Calculated properties

## InAl2As3(100) surface (I-4m2, tetragonal), 8.2-Å-thick slab
revPBE results
surface ionization energy: 4.9 eV

## CsTlClI(110) surface (P4mm, tetragonal), 3.4-Å-thick slab
GGA-PBEsol results
surface ionization energy: 4.8 eV

## ZnTe(10-10) surface (P6422, hexagonal), 9.9-Å-thick slab
GGA-PBE results
surface ionization energy: 4.8 eV
observed: ZnTe (phase not stated): surface ionisation energy = 5.76 eV (photothreshold)

## MoSe2, free-standing 2D crystal
HSE06 results
ionization potential: 5.7 eV

## In2AlN3(100) surface (Cmc21, orthorhombic), 15.4-Å-thick slab
GGA-PBE results
surface ionization energy: 5.2 eV

## alpha-quartz SiO2 (P3221), (0001) surface, 7.4 Å film
LDA results
surface ionization energy: 8.7 eV
observed: SiO2 (amorphous): surface ionisation energy = 9.4 eV